First-principles data

| Formula | Space group | Method | Remark | Result |
|---|---|---|---|---|
| BaRhCuSb2 | P4/nmm | r2SCAN meta-GGA | - | ε2^inter(3 eV) 9.3; ε2^inter(5 eV) 8.0 |
| amorphous Mg0.6Ca0.4O1 on 4H-SiC | - | dielectric-dependent PBE0 | a learned potential made the glass | calculated energy gap of the insulator 5.334 eV |